formula; space group; functional; remark; net magnetic moment [μB/formula unit]
MgSb2Te3I2; P-3m1; r2SCAN+rVV10; -; 0.00
BaY3(BO3)4; R32; DFT-r2SCAN; -; 1.0
K3TaTe4; Cmc21, no. 36; DFT-PBE; -; 0.00
LaSc2RuO6; R3; DFT-PBEsol; another spin order may be lower; 1.0
tetragonal AgGaS2; -; DFT-r2SCAN; -; 0.00
Ba2TiVO6; P4/mmm; LAK; other calculations of this phase find no net moment; 1.0
LiSmSi; P4/nmm; vdW-DF-cx; 4f moments left out; 0.00
Ni2TiTcO6; R-3; r2SCAN+rVV10; -; 0.00